Calculated properties

With HSE06, we obtain for KPdF3 (space group Pnma) a volume of the unit cell (20 atoms) of 310.4 Å³.

Calculations on Cu5 In1 Sn2 (space group #38) with r²SCAN yield a unit cell volume of 258.5 Å³, a number of formula units Z of 2 and a volume per atom of 16.16 Å³.

With r²SCAN, we obtain for Hf4 N8 Y3 (space group #12) a volume of the conventional unit cell of 404.4 Å³, a number of formula units Z of 2 and a volume per atom of 13.48 Å³.

With SevenNet-0+D3(BJ) (machine-learned potential), we obtain for Ga1 In3 Se3 Te1 (space group #8) a cell volume V (16 atoms) of 474.7 Å³.

Calculations on Au1 Cu1 Ge1 Se4 Zn1 (space group #82) with TPSSh yield a volume of the conventional unit cell of 372.2 Å³, a number of formula units Z of 2 and a volume per atom of 23.26 Å³.

Calculations on Al1 As1 Ga3 Sb3 (space group #6) with r²SCAN yield a unit cell volume of 219.5 Å³, a number of atoms in the cell of 8 and a volume per atom of 27.43 Å³.

With r²SCAN, we obtain for ScZr2Ag (space group P4mm) a cell volume V of 87.40 Å³ and a number of formula units Z of 1.

With PBE, we obtain for Nb1 Si4 Ta1 Ti2 (space group #47) a unit-cell volume (8 atoms) of 122.8 Å³ and a volume per atom of 15.35 Å³.